1. CaPbAc2O6 in P2_1/c, #14: r2SCAN electron mass parallel to the b-axis 0.52 mₑ, electron effective mass at 14° from the normal to the bc plane 0.63 mₑ, electron effective mass at 14° from the c axis 0.66 mₑ
2. ordered Hg0.5Zn0.5Se in Pna2_1, #33: r²SCAN+rVV10 V/N 25 Å3/atom
3. KInS2 in C2/c, #15, structure from r2SCAN with the rVV10 vdW correction: HSE06 computed band-gap energy 3.2 eV
4. Ba2HfTiO6 in P4mm, #99, Ti vacancy (VTi), optimal growth conditions for forming the defect: r²SCAN with HSE06 band edges (remark: further charges may be stable) charge-state +2 formation energy (EF at the VB maximum) 4.33 eV, charge-state +1 formation energy (EF at the VB maximum) 4.63 eV, charge-state 0 formation energy (EF at the VB maximum) 5.55 eV, charge-state -1 formation energy (EF at the VB maximum) 7.16 eV, charge-state -2 formation energy (EF at the VB maximum) 8.99 eV, charge-state -4 formation energy (EF at the VB maximum) 10.77 eV
5. TaVIr2 in P4/mmm, #123, superlattice, 3/3 stacking: PBEsol density of states within about 0.4 eV of the Fermi energy 0.939 states/eV per atom
6. WFeIr2 in I4/mmm, #139: r2SCAN magnetic moment 0.7 μB/atom
7. amorphous B0.69Si0.23Ca0.08O1.575: r²SCAN+rVV10 (remark: a learned potential made the glass) optical relative permittivity ε_opt 2.30, static dielectric constant ε0 4.63
8. Cr2Si in Cmcm, #63: r2SCAN (remark: the magnetic order is undecided) largest atom-resolved magnetic moment 2.70 μ_B, saturation magnetic polarisation Js 0.00 T, absolute spin polarisation at the Fermi level 15 %
9. Tl2BaUCl8 in Pmmm, #47: r²SCAN+rVV10 energy above the convex hull 50 meV atom⁻¹, cohesive energy Ec 4.00 eV per atom, volumetric mass density 4.90 g/cm³, formation energy per atom including spin-orbit coupling -2.019 eV per atom
10. InSn2Bi in R3m: r²SCAN+rVV10 In-site Vzz 3.21 ×10²¹ V/m², ηQ(In) 0.00, absolute value of the nuclear quadrupole coupling constant of indium 59.9 MHz, highest NQR transition frequency for In 9.98 MHz, Bi-site Vzz 29.1 ×10²¹ V/m², ηQ(Bi) 0.00
11. Gd16Si8O37 in P1, #1, neutral Si vacancy (VSi), in the silicon-rich limit: r2SCAN energy of formation 1.4 eV
12. TlBeScS3 in Cmcm, #63: r2SCAN a-axis electron effective mass 0.72 mₑ, electron effective mass along c 1.3 mₑ, electron mass parallel to the b-axis 27 mₑ
13. BaSrMgGa in F-43m, #216: r2SCAN stiffness matrix element C11 32.8 GPa, stiffness matrix element C12 17.9 GPa, stiffness matrix element C44 21.7 GPa
14. Bi2Sn4Se7 in C2/m, #12: r²SCAN+rVV10 stiffness matrix element C11 63.4 GPa, stiffness matrix element C12 7.4 GPa, stiffness matrix element C13 21.2 GPa, stiffness matrix element C22 132 GPa, stiffness matrix element C23 9.0 GPa, stiffness matrix element C33 78.6 GPa
15. Cs3CuTeS9 in Cmce, #64: r²SCAN+rVV10 ΔE(VB1–VB2) 0.00 eV
16. AlGeP in P3m1, #156: PBEsol V/N 21 Å3/atom
17. C15H14FNO2 in P-1, #2: r²SCAN+rVV10 N-site Vzz 3.05 ×10²¹ V/m², ηQ(N) 0.42, absolute value of the nuclear quadrupole coupling constant of nitrogen 1.51 MHz, highest NQR transition frequency for N 1.29 MHz, F-site Vzz 27.3 ×10²¹ V/m², ηQ(F) 0.17
18. UPb in I41/amd: LDA (VWN) computed band-gap energy 0.0 eV
19. Ti2Fe3Sb2 in R3m, #160: r2SCAN V/N 15 Å3/atom
20. Ag2SiSe3 in P2_1/c, #14, fixed Ag2SiS3 cell: PBEsol computed Eg^dir 0.828 eV
21. La3YSc4O12 in Pm, #6, holes: r²SCAN with spin–orbit coupling Seebeck coefficient α for a doping density of 1e+18/cm³ at 600 K 804 μV/K, Seebeck coefficient α for a doping density of 1e+19/cm³ at 600 K 606 μV/K, Seebeck coefficient α for a doping density of 1e+20/cm³ at 600 K 408 μV/K, Seebeck coefficient α for a doping density of 1e+21/cm³ at 600 K 214 μV/K
22. TiOF2 in C2221, at 300 K: r²SCAN+rVV10 frequency below which phonons contribute 50% of κL in 100 nm grains 85 cm^-1, frequency below which phonons contribute 90% of κL in 100 nm grains 522 cm^-1
23. RbLiUTe3 in P21/m: r²SCAN+rVV10 magnetic moment 0.0 μB/atom
24. ordered Sn0.25Si0.75 in Cmcm, #63: HSE06 computed band-gap energy 0.0 eV
25. α-eucryptite (LiAlSiO4) in R3: r2SCAN ωLO,max 1093 cm^-1
26. Sc3PdSi2 in Pnma, #62: r2SCAN magnetic moment 0.1 μB/atom
27. KNaIn2Br4 in P2/m, #10: r²SCAN+rVV10 energy above the convex hull 60 meV atom⁻¹, cohesive energy Ec 2.91 eV per atom, volumetric mass density 3.85 g/cm³
28. MgRh3Ga2 in P4/mmm, #123: r2SCAN small-sphere absorption in water over the 400–700 nm range 17 μm²/μm³, small-sphere absorption in water over the 700–1350 nm range 6.4 μm²/μm³
29. CdUF6 in Fm-3m: r²SCAN+U absolute local spin moment on U including SOC 1.57 μ_B, spin contribution to the total magnetic moment with SOC 1.90 μB per formula unit
30. Ag16Sn7ReTe8S16 in Fmm2: r²SCAN+rVV10 magnetic moment 0.0 μB/atom
31. Sc4C in P-3m1, #164: r2SCAN (remark: the magnetic order is undecided) largest atom-resolved magnetic moment 0.46 μ_B, saturation magnetic polarisation Js 0.15 T, absolute spin polarisation at the Fermi level 21 %, lowest energy among non-FM spin configurations, referenced to FM 0.0 meV per magnetic atom
32. Ag5Ga3 in C2/m, #12: r2SCAN avg. NN distance at the Ga site (12 neighbors) 2.864 angstrom